Simulation summary

| crystal | space group | method | result |
|---|---|---|---|
| L21 SnPd$_2$Mn | - | PET-OMat-S (machine-learned potential) | conventional cell volume (16 atoms) 264.9 Å³ |
| Ga$_2$Se$_3$ | P6$_1$22, hexagonal | DFT (PBEsol) | conventional cell volume (Z = 6) 738.4 Å³ |